1. orthorhombic AlBe2B2 in No. 51: DFT-r2SCAN unit cell volume (10 atoms) 82.20 Å³
2. Hg5SSe4 in I-4m2: DFT-PBEsol unit cell volume 562.6 Å³, number of formula units Z 2, volume per atom 28.13 Å³
3. monoclinic Pb2La2SO3Cl2 in No. 6: DFT-r2SCAN unit cell volume 241.2 Å³, number of atoms in the cell 10
4. hexagonal Li3Cl2Br in No. 187: MS2 unit cell volume 108.5 Å³, number of atoms in the cell 6
5. EuAlF5 in C2/c: DFT-PBE unit cell volume 427.0 Å³, number of formula units Z 4, volume per atom 15.25 Å³
6. monoclinic EuBaSi2O6 in No. 4: DFT-r2SCAN unit cell volume 302.6 Å³, number of formula units Z 2
7. KSrAs in F-43m: SevenNet-l3i5 (machine-learned potential) unit cell volume 447.0 Å³, number of atoms in the cell 12
8. orthorhombic CdCu2SiS4 in No. 31: r²SCAN+rVV10 unit cell volume (16 atoms) 301.9 Å³